First-principles data

TlScSe₂ (space group P6₃/mmc) / HSE / formation energy -1.42 eV/atom
MoFeGe (space group F4̄3m) / r²SCAN / formation energy -0.05 eV/atom
LaMgInTe₃ (space group Cmcm) / r²SCAN+rVV10 / formation energy -1.10 eV/atom
CsSO₃F (space group P2₁/c) / r²SCAN+rVV10 / formation energy -2.04 eV/atom
LiRhS₂ (space group P3̄m1) / GGA-PBEsol / formation energy -0.89 eV/atom
rock-salt VC (space group Fm3̄m) / r²SCAN / formation energy -0.53 eV/atom [experiment: formation enthalpy -24.35 kcal/mol, or -0.528 eV/atom (298 K, sample of questionable purity and stoichiometry, combustion calorimetry)]
FeIr₄Al₃ (space group P4/mmm) / MACE-MPA-0 (machine-learned potential) / formation energy -0.71 eV/atom
Mo₀.₅Cr₀.₅Si₂ (space group P6₂22), disordered solid solution / r²SCAN / formation energy -0.32 eV/atom
Sc6Bi5Te (space group C2/m) / r²SCAN+rVV10 / formation energy -0.95 eV/atom
Zn4SSe3 (space group Cm) / HSE / formation energy -0.89 eV/atom
Hf₃Ti₂S₄Se₆ (space group Cm) / mBEEF (remark: doubtful: it includes the strain energy of another functional's geometry) / formation energy -1.40 eV/atom
V7Ir (space group I4/mmm) / HSE / formation energy -0.35 eV/atom
Ti₅MnGa₂ (space group I4/mmm) / r²SCAN / formation energy -0.28 eV/atom
Zn₃CdAl₄As₄O₄ (space group P1) / GGA-PBEsol / formation energy -0.97 eV/atom
Ca2Mg2CuP3 (space group P63/mmc) / r²SCAN+rVV10 / formation energy -1.07 eV/atom
CsAg₂SbSe₄ (space group I222) / r²SCAN+rVV10 / formation energy -0.44 eV/atom
Hf₂SnO₅ (space group P2₁/c) / r²SCAN+rVV10 / formation energy -3.24 eV/atom
InBi2 (space group P6/mmm) / r²SCAN+rVV10 / formation energy 0.07 eV/atom
Ca₂Ag₃Al (space group P6₃/mmc) / r²SCAN / formation energy -0.32 eV/atom
tetragonal Ta₅Si₃ / PET-OMATPES (a learned potential that was trained on r²SCAN), at its own relaxed structure and not DFT's / formation energy -0.66 eV/atom [experiment: formation enthalpy -74.7 kcal/mol (298 K)]
La₂Pt₂Ag (space group P4/mbm) / r²SCAN / formation energy -1.00 eV/atom
NdU₂Ni₉ (space group R3̄m) / r²SCAN / formation energy -0.26 eV/atom
Mn₆O₇F₅ (space group P1) / r²SCAN+U / formation energy -2.25 eV/atom
Bi₇ScTi₁₆O₄₄ (space group P1) / r²SCANh / formation energy -2.85 eV/atom
calcite (CaCO₃) / r²SCANh / formation energy -2.45 eV/atom [experiment: formation enthalpy -1206.9 kJ/mol, or -2.5017 eV/atom (298 K)]
Fe₄Co₂SnSi (space group P4̄m2) / r²SCAN / formation energy -0.09 eV/atom
ZnSO₄ (space group I4̄) / r²SCAN / formation energy -1.55 eV/atom [experiment: ZnSO4 (orthorhombic, Pnma): formation enthalpy -980 kJ/mol]
AgSbP₂S₆ (space group P1̄) / r²SCAN+rVV10 / formation energy -0.29 eV/atom
SbRuF₆ (space group R3̄) / GGA-PBEsol / formation energy -1.84 eV/atom
Y₂PtAu (space group Amm2) / r²SCAN / formation energy -1.15 eV/atom
NbAuZn (space group P4/nmm) / r²SCAN / formation energy -0.14 eV/atom
CsRb₂MnO₄ (space group I4̄) / r²SCAN+rVV10 / formation energy -1.82 eV/atom